Computed values

compound; symmetry; case; method; remark; result
Sc5MnCu4; P4/mmm; -; r²SCAN; -; calculated energy band gap 0.00 eV
Zn2SiSe4; I-42m; -; r²SCAN; signs depend on the cell's orientation; "ionic contribution to the clamped EO tensor element r41 -0.77 pm/V; ionic contribution to the clamped EO tensor element r63 -0.23 pm/V"
CsNaHgSe; P4/nmm; -; r2SCAN+rVV10; -; "convex hull distance ΔE_hull 99 meV per atom; crystal binding energy relative to isolated atoms 2.24 eV/atom; crystal density 5.37 g/cc; SOC-corrected formation energy -0.888 eV/atom"
C15H11BrO; P-1; -; HSE; -; "calculated minimum vertical gap between the valence and conduction bands 2.99 eV; calculated Eg^SOC 2.99 eV"
chalcopyrite AgGaS2; I-42d; bands: hse06, direction: fastest, kelvin: 300, field: 100, length: 50, deformation: 1.5; ensemble Monte Carlo (on r2SCAN's valleys corrected by HSE06, with an input set by hand); with an input chosen by hand; "peak drift velocity vp of electrons 1.828 10⁷ cm/s; field strength at which the electron drift velocity rises to 90% of its maximum 39 kV/cm; threshold field Eth for peak electron velocity 54 kV/cm; electron drift velocity reduction from E_peak to 2E_peak 32 %; drift velocity of electrons in an electric field of 100 kV/cm 1.33 10⁷ cm/s; average electron energy at 100 kV/cm 0.738 eV"
Bi2ZnZrO6; R3; Li on Zn's site, in the growth that favours it most; r2SCAN with HSE06 band edges; -; E_form at the VBM (q = -1) 1.85 eV
MgZrIrCu; F-43m; -; WC; without LO-TO splitting; maximum zone-center phonon frequency (no LO-TO splitting) 288 cm-1
W3Se4S2; P-6m2; sulfur on the tungsten site, Wyckoff position 2h (1/3, 2/3, 0.32); r2SCAN+rVV10 with HSE06 band edges; "further charges may be stable; The perfect crystal gains by a distortion that a defect or a carrier set off in another calculation, so it is probably unstable at 0 K, and these numbers are for the undistorted form"; "transition level ε(+1/0) measured from the VBM 0.21 eV; donor ionization energy (+1/0) 0.87 eV; acceptor ionization energy (0/-1) 1.00 eV; transition level ε(0/-1) measured down from the CBM 0.07 eV"